First-principles data

Task: estimate the PET-OMat-S (machine-learned potential) result for Ba2WTiO6 [Fm-3m].
Answer: incompressibility 157 GPa